Calculated properties

orthorhombic Nb12Ge3As (Pmmm) was studied in DFT-r2SCAN, where its reflectivity (450 nm) equals 55 %, its reflectivity (550 nm) equals 57 %, its reflectivity (633 nm) equals 57 % and its reflectivity (650 nm) equals 57 %.

Within r2SCAN+rVV10, tetragonal RbAgMoS4 (I-4) is found to have a mean atomic volume of 26.1 A^3/atom.